First-principles data

AlSi$_3$N$_5$ (space group P2$_1$/m) by PET-MAD, harmonic, on a structure that the potential relaxed and DFT didn't => upper edge divided by lower edge of the lowest-frequency gap in the phonon spectrum computed with a machine-learning force field (1 without a gap) 1, zero-point energy from a machine-learned potential 109.6 meV/atom, vibrational entropy at 298 K from a machine-learning potential 83.7 J/(mol K)
Zr2N (space group P42/mnm) by a learned potential, harmonic, on a structure that the potential relaxed and DFT didn't => upper edge divided by lower edge of the lowest-frequency gap in the phonon spectrum computed with a machine-learning force field (1 without a gap) 1.58, zero-point energy from a machine-learned potential 54.4 meV/atom, vibrational entropy at 298 K from a machine-learning potential 67.5 J/(mol K)
LiHoCdP2 (space group P3m1) by PET-OMat, harmonic, on a structure that the potential relaxed and DFT didn't => upper edge divided by lower edge of the lowest-frequency gap in the phonon spectrum computed with a machine-learning force field (1 without a gap) 1.25, zero-point energy from a machine-learned potential 36.9 meV/atom, vibrational entropy at 298 K from a machine-learning potential 157.5 J/(mol K)
TeS2O8 (space group C2/c) by a learned potential, harmonic, on a structure that the potential relaxed and DFT didn't => upper edge divided by lower edge of the lowest-frequency gap in the phonon spectrum computed with a machine-learning force field (1 without a gap) 1.16, zero-point energy from a machine-learned potential 94.8 meV/atom, vibrational entropy at 298 K from a machine-learning potential 205 J/(mol K)
ScWGe2 (space group Pbam) by PET-OMat, harmonic, on a structure that the potential relaxed and DFT didn't => upper edge divided by lower edge of the lowest-frequency gap in the phonon spectrum computed with a machine-learning force field (1 without a gap) 1, zero-point energy from a machine-learned potential 30.8 meV/atom, vibrational entropy at 298 K from a machine-learning potential 132.0 J/(mol K)
Ti$_5$Si$_2$O (space group C2/m) by PET-MAD, harmonic, on a structure that the potential relaxed and DFT didn't => upper edge divided by lower edge of the lowest-frequency gap in the phonon spectrum computed with a machine-learning force field (1 without a gap) 1.09, zero-point energy from a machine-learned potential 52.2 meV/atom, vibrational entropy at 298 K from a machine-learning potential 168.8 J/(mol K)
MgPdV2O6 (space group C2/m) by PET-MAD, harmonic, on a structure that the potential relaxed and DFT didn't => upper edge divided by lower edge of the lowest-frequency gap in the phonon spectrum computed with a machine-learning force field (1 without a gap) 1.03, zero-point energy from a machine-learned potential 69.4 meV/atom, vibrational entropy at 298 K from a machine-learning potential 204 J/(mol K)
Cu$_2$HgRuSe$_4$ (space group P2$_1$) by PET-MAD, harmonic, on a structure that the potential relaxed and DFT didn't => upper edge divided by lower edge of the lowest-frequency gap in the phonon spectrum computed with a machine-learning force field (1 without a gap) 1.05, zero-point energy from a machine-learned potential 26.9 meV/atom, vibrational entropy at 298 K from a machine-learning potential 312.8 J/(mol K)
Ti$_4$N$_5$ (space group I4/m) by a learned potential, harmonic, on a structure that the potential relaxed and DFT didn't => upper edge divided by lower edge of the lowest-frequency gap in the phonon spectrum computed with a machine-learning force field (1 without a gap) 1, zero-point energy from a machine-learned potential 77.0 meV/atom, vibrational entropy at 298 K from a machine-learning potential 130.5 J/(mol K)
Nb$_3$Rh$_2$As$_2$ (space group P2$_1$/m) by PET-MAD, harmonic, on a structure that the potential relaxed and DFT didn't => upper edge divided by lower edge of the lowest-frequency gap in the phonon spectrum computed with a machine-learning force field (1 without a gap) 1.04, zero-point energy from a machine-learned potential 32.2 meV/atom, vibrational entropy at 298 K from a machine-learning potential 226.1 J/(mol K)
GaGeF$_7$ (space group Imma) by a learned potential, harmonic, on a structure that the potential relaxed and DFT didn't => upper edge divided by lower edge of the lowest-frequency gap in the phonon spectrum computed with a machine-learning force field (1 without a gap) 1.01, zero-point energy from a machine-learned potential 63.3 meV/atom, vibrational entropy at 298 K from a machine-learning potential 189.0 J/(mol K)
Hf$_2$GeN$_4$ (space group I-42d) by PET-MAD, harmonic, on a structure that the potential relaxed and DFT didn't => upper edge divided by lower edge of the lowest-frequency gap in the phonon spectrum computed with a machine-learning force field (1 without a gap) 1.06, zero-point energy from a machine-learned potential 74.3 meV/atom, vibrational entropy at 298 K from a machine-learning potential 131.6 J/(mol K)
niobium monohydride (NbH) (space group R-3m) by a learned potential, harmonic, on a structure that the potential relaxed and DFT didn't => upper edge divided by lower edge of the lowest-frequency gap in the phonon spectrum computed with a machine-learning force field (1 without a gap) 4.71, zero-point energy from a machine-learned potential 133.8 meV/atom, vibrational entropy at 298 K from a machine-learning potential 34.8 J/(mol K)
SrCaAlGeO$_6$ (space group F-43m) by a learned potential, harmonic, on a structure that the potential relaxed and DFT didn't => upper edge divided by lower edge of the lowest-frequency gap in the phonon spectrum computed with a machine-learning force field (1 without a gap) 1.02, zero-point energy from a machine-learned potential 63.2 meV/atom, vibrational entropy at 298 K from a machine-learning potential 197 J/(mol K)
Zr$_2$GeN (space group P6$_3$/mmc), element: Ge by a learned potential, harmonic, on a structure that the potential relaxed and DFT didn't => upper edge divided by lower edge of the lowest-frequency gap in the phonon spectrum computed with a machine-learning force field (1 without a gap) 1.62, zero-point energy from a machine-learned potential 47.6 meV/atom, vibrational entropy at 298 K from a machine-learning potential 103.2 J/(mol K), germanium phonon band centre from a machine-learned interatomic potential 150 cm-1, rms displacement of Ge along one axis at 298 K from a machine-learned potential 0.088 Å
aluminum tetraoxycarbide (Al$_4$CO$_4$) (space group Cmc2$_1$) by a learned potential, harmonic, on a structure that the potential relaxed and DFT didn't => upper edge divided by lower edge of the lowest-frequency gap in the phonon spectrum computed with a machine-learning force field (1 without a gap) 1, zero-point energy from a machine-learned potential 94.0 meV/atom, vibrational entropy at 298 K from a machine-learning potential 108.0 J/(mol K)
Sn2Nb2O7 (space group C2/m) by a learned potential, harmonic, on a structure that the potential relaxed and DFT didn't => upper edge divided by lower edge of the lowest-frequency gap in the phonon spectrum computed with a machine-learning force field (1 without a gap) 1.09, zero-point energy from a machine-learned potential 59.5 meV/atom, vibrational entropy at 298 K from a machine-learning potential 270 J/(mol K)
RuVO$_5$ (space group P2/c) by a learned potential, harmonic, on a structure that the potential relaxed and DFT didn't => upper edge divided by lower edge of the lowest-frequency gap in the phonon spectrum computed with a machine-learning force field (1 without a gap) 1.01, zero-point energy from a machine-learned potential 77.2 meV/atom, vibrational entropy at 298 K from a machine-learning potential 106.4 J/(mol K)
SrAl$_3$B (space group P4mm) by PET-MAD, harmonic, on a structure that the potential relaxed and DFT didn't => upper edge divided by lower edge of the lowest-frequency gap in the phonon spectrum computed with a machine-learning force field (1 without a gap) 1.04, zero-point energy from a machine-learned potential 53.5 meV/atom, vibrational entropy at 298 K from a machine-learning potential 123.0 J/(mol K)
RhAu$_3$Sb$_2$ (space group P2$_1$/c) by PET-MAD, harmonic, on a structure that the potential relaxed and DFT didn't => upper edge divided by lower edge of the lowest-frequency gap in the phonon spectrum computed with a machine-learning force field (1 without a gap) 1, zero-point energy from a machine-learned potential 20.8 meV/atom, vibrational entropy at 298 K from a machine-learning potential 266.4 J/(mol K)
Co$_2$Sn$_2$Ge (space group Pmma) by PET-MAD, harmonic, on a structure that the potential relaxed and DFT didn't => upper edge divided by lower edge of the lowest-frequency gap in the phonon spectrum computed with a machine-learning force field (1 without a gap) 1, zero-point energy from a machine-learned potential 30.6 meV/atom, vibrational entropy at 298 K from a machine-learning potential 175.0 J/(mol K)
YMnInO$_5$ (space group Pbam) by PET-OMat, harmonic, on a structure that the potential relaxed and DFT didn't => upper edge divided by lower edge of the lowest-frequency gap in the phonon spectrum computed with a machine-learning force field (1 without a gap) 1, zero-point energy from a machine-learned potential 64.1 meV/atom, vibrational entropy at 298 K from a machine-learning potential 156.8 J/(mol K)
Zn$_3$RuO$_5$ (space group Pmm2) by PET-OMat, harmonic, on a structure that the potential relaxed and DFT didn't => upper edge divided by lower edge of the lowest-frequency gap in the phonon spectrum computed with a machine-learning force field (1 without a gap) 1, zero-point energy from a machine-learned potential 61.6 meV/atom, vibrational entropy at 298 K from a machine-learning potential 186.3 J/(mol K)
PdHf2O6 (space group P321) by PET-MAD, harmonic, on a structure that the potential relaxed and DFT didn't => upper edge divided by lower edge of the lowest-frequency gap in the phonon spectrum computed with a machine-learning force field (1 without a gap) 1.04, zero-point energy from a machine-learned potential 68.2 meV/atom, vibrational entropy at 298 K from a machine-learning potential 171.0 J/(mol K)
SrMn(CO$_3$)$_2$ (space group P-31c) by a learned potential, harmonic, on a structure that the potential relaxed and DFT didn't => upper edge divided by lower edge of the lowest-frequency gap in the phonon spectrum computed with a machine-learning force field (1 without a gap) 1.15, zero-point energy from a machine-learned potential 100.3 meV/atom, vibrational entropy at 298 K from a machine-learning potential 193 J/(mol K)
zinc cyanamide (ZnCN$_2$) (space group R-3m) by a learned potential, harmonic, on a structure that the potential relaxed and DFT didn't => upper edge divided by lower edge of the lowest-frequency gap in the phonon spectrum computed with a machine-learning force field (1 without a gap) 1.46, zero-point energy from a machine-learned potential 101.5 meV/atom, vibrational entropy at 298 K from a machine-learning potential 73.6 J/(mol K)
CaAl2O4 (space group P21/m), element: Ca by a learned potential, harmonic, on a structure that the potential relaxed and DFT didn't => upper edge divided by lower edge of the lowest-frequency gap in the phonon spectrum computed with a machine-learning force field (1 without a gap) 1, zero-point energy from a machine-learned potential 84.3 meV/atom, vibrational entropy at 298 K from a machine-learning potential 87.5 J/(mol K), calcium phonon band centre from a machine-learned interatomic potential 245 cm-1, rms displacement of Ca along one axis at 298 K from a machine-learned potential 0.068 Å; vs measured: CaAl2O4 (P21/c): standard entropy 114.22 J/(mol K) (298 K)
BaCa$_2$O$_3$ (space group Pmma) by PET-MAD, harmonic, on a structure that the potential relaxed and DFT didn't => upper edge divided by lower edge of the lowest-frequency gap in the phonon spectrum computed with a machine-learning force field (1 without a gap) 1, zero-point energy from a machine-learned potential 46.1 meV/atom, vibrational entropy at 298 K from a machine-learning potential 152.4 J/(mol K)
HoCdMnScO$_6$ (space group P2$_1$) by PET-OMat, harmonic, on a structure that the potential relaxed and DFT didn't => upper edge divided by lower edge of the lowest-frequency gap in the phonon spectrum computed with a machine-learning force field (1 without a gap) 1.06, zero-point energy from a machine-learned potential 60.9 meV/atom, vibrational entropy at 298 K from a machine-learning potential 206 J/(mol K)
InGaV$_2$O$_6$ (space group C2/m) by PET-OMat, harmonic, on a structure that the potential relaxed and DFT didn't => upper edge divided by lower edge of the lowest-frequency gap in the phonon spectrum computed with a machine-learning force field (1 without a gap) 1, zero-point energy from a machine-learned potential 66.5 meV/atom, vibrational entropy at 298 K from a machine-learning potential 183 J/(mol K)
FeP3N6 (space group P43212) by PET-OMat, harmonic, on a structure that the potential relaxed and DFT didn't => upper edge divided by lower edge of the lowest-frequency gap in the phonon spectrum computed with a machine-learning force field (1 without a gap) 1.07, zero-point energy from a machine-learned potential 105.4 meV/atom, vibrational entropy at 298 K from a machine-learning potential 113 J/(mol K)
Sr$_4$O$_3$ (space group P4/nmm) by PET-MAD, harmonic, on a structure that the potential relaxed and DFT didn't => upper edge divided by lower edge of the lowest-frequency gap in the phonon spectrum computed with a machine-learning force field (1 without a gap) 1, zero-point energy from a machine-learned potential 36.7 meV/atom, vibrational entropy at 298 K from a machine-learning potential 219.1 J/(mol K)